1. Pb5O4 (space group C2/m): r2SCAN+rVV10 volume of the unit cell (Z = 2) 379.4 Å³
2. SrTaO3 (space group P4/mbm): DFT (PBEsol) conventional cell volume (Z = 2) 129.6 Å³, volume per atom 12.96 Å³
3. AgYSi (space group P-62m): DFT (PBE) unit cell volume 182.0 Å³, number of atoms in the cell 9
4. Al2CuRh (space group P6_3mc): DFT-LDA unit-cell volume 111.0 Å³, number of atoms in the cell 8
5. In2NSb (space group Pmn2_1): r2SCAN meta-GGA unit cell volume (8 atoms) 180.2 Å³
6. C15 Fe2Lu: AM05 unit cell volume 343.0 Å³, number of atoms in the cell 24, volume per atom 14.29 Å³
7. CsSrAlSe3 (space group Cmcm): r2SCAN+rVV10 conventional cell volume (24 atoms) 801.1 Å³
8. magnesium germanium nitride (space group P3m1): SevenNet-l3i5+D3(BJ) (machine-learned potential) conventional cell volume (4 atoms) 48.01 Å³
9. Ga2Re (space group P6_3/mmc): PET-OMAD-S (machine-learned potential) cell volume V 95.11 Å³, number of formula units Z 2
10. V4HfB2 (space group Cmmm): r2SCAN meta-GGA unit-cell volume (14 atoms) 167.7 Å³
11. SnCd3SeTe3 (space group P4/mmm): r2SCAN meta-GGA unit-cell volume 223.3 Å³, number of atoms in the cell 8, volume per atom 27.91 Å³
12. TaTiZr2S8 (space group P-3m1): rev-vdW-DF2 cell volume (Z = 1) 247.2 Å³
13. Ta2ZrC (space group Cmmm): r2SCAN meta-GGA cell volume (Z = 2) 130.1 Å³, volume per atom 16.26 Å³
14. MoWTa2P4 (space group Pmm2): MACE-MPA-0 (machine-learned potential) volume of the unit cell 118.1 Å³, number of formula units Z 1, volume per atom 14.76 Å³
15. indium antimonide: TPSS unit cell volume 287.1 Å³, number of atoms in the cell 8
16. barium hydride iodide (space group P4/nmm): r2SCAN+rVV10 volume of the unit cell 170.8 Å³, number of atoms in the cell 6